DFT results

Compound; Theory; Remark; Electron barrier [eV]; Hole barrier [eV]
Fm-3m TiN(100) on Fm-3m BaF2(111), fit 3; r2SCAN+rVV10 with HSE06 band edges; this method failed a lab check: a barrier's change between two metals on one substrate; 1.47; 7.37